Computed values

Crystal & Symmetry & System & Theory & Result \\
\hline
Fr3V3O8 & P-3m1 & - & DFT-HSE06 & max abs(m) in V atomic spheres 1.54 μ_B \\
RbSbS$_{2}$ & P-1 & Te-for-Sb substitution (Te$_\text{Sb}$), site 2i at 0.28 0.99 0.59 & DFT-HSE06 & (−1/+1) defect level above the top of the valence band 1.43 eV; (−1/+1) defect level below the bottom of the conduction band 1.26 eV \\